Computed values

At the r2SCAN+rVV10 with HSE06 band edges level, the Ca3BiN (110) [Pm-3m]/Ag2O (110) [Pn-3m] interface shows a valence offset (film less substrate) of 1.43 eV and a conduction offset (film less substrate) of 1.11 eV.
According to r2SCAN+rVV10 with HSE06 band edges, the MgF2 (110) [P4_2/mnm]/TiO2 (110) [P4_2/mnm] interface has a valence offset (film less substrate) of -2.97 eV and a conduction offset (film less substrate) of 3.29 eV.
According to r2SCAN+rVV10 with HSE06 band edges, the Mg2NF (001) [I4_1/amd]/PbTiO3 (210) [P4mm] interface has a valence offset (film less substrate) of 0.58 eV and a conduction offset (film less substrate) of 1.39 eV.
According to r2SCAN+rVV10 with HSE06 band edges, the SrMg2N2 (10-11) [P-3m1]/CdSe (11-20) [P6_3mc] interface has a valence offset (film less substrate) of 0.395 eV and a conduction offset (film less substrate) of 1.88 eV.
According to r2SCAN+rVV10 with HSE06 band edges, C2/m SrBi2O4(100) on Fm-3m ZrO2(110) has a valence offset (film less substrate) of 0.19 eV and a conduction offset (film less substrate) of -1.27 eV.
According to r2SCAN+rVV10 with HSE06 band edges, the SrTiO3 (100) [Pm-3m]/SrMnO3 (100) [Pm-3m] interface has a valence offset (film less substrate) of -0.188 eV and a conduction offset (film less substrate) of 1.20 eV.
According to r2SCAN+rVV10 with HSE06 band edges, the NiSi3P4 (100) [I-42m]/CsAuCl3 (001) [I4/mmm] interface has a valence offset (film less substrate) of 0.111 eV and a conduction offset (film less substrate) of 0.184 eV.
According to r2SCAN+rVV10 with HSE06 band edges, the Nb2O5 (100) [C2/c]/SnO2 (101) [P4_2/mnm] interface has a valence offset (film less substrate) of -0.00144 eV and a conduction offset (film less substrate) of 1.25 eV.